First-principles data

Within DFT-r2SCAN, Ru4Al3P (space group Pmmm) is found to have an imaginary dielectric function ε_2 (interband only) at 3 eV of 17 and an imaginary dielectric function ε_2 (interband only) at 5 eV of 7.4.